According to r²SCAN, Sc3Ru3AlGe2 (P-62m, no. 189) (remark: metallic, and in good metals electrons carry most of the heat) has a bulk/shear modulus ratio of 1.78, a longitudinal wave velocity of 6.23 km/s, a shear wave velocity of 3.53 km/s, an average sound velocity of 3.93 km/s, a Debye temperature (Θ_D) of 464 K and a lower limit of lattice thermal conductivity of 1.2 W/(m·K).

At the GGA-PBEsol level, a (110)-oriented surface of Pt5Pd3 (P4/mmm, no. 123) (5.9 Å film) (remark: doubtful) shows a density of states N(E) averaged over approximately E_F ± 0.2 eV of 1.968 states/eV per atom.

According to r²SCAN, La6MnGe2S14 (P3, no. 143) has an avg. Bader charge (La) of 1.95 e, an avg. Bader charge (Mn) of 1.23 e, an avg. Bader charge (Ge) of 1.44 e and an avg. Bader charge (S) of -1.13 e.

At the r²SCAN level, Ba2Ag(BO3)2 (C2/m) (at 600 K) shows a κ_L of 1.6 W/(m·K), a κ_lat without phonon-isotope scattering of 1.6 W/(m·K), a phonon thermal conductivity for a grain size of 100 nm of 1.4 W/(m·K), a phonon thermal diffusivity of 0.61 mm²/s, a C_V/V of 2.55 MJ/(m³ K) and a heat-capacity-weighted mean anharmonic linewidth relative to frequency (%) of 6.4.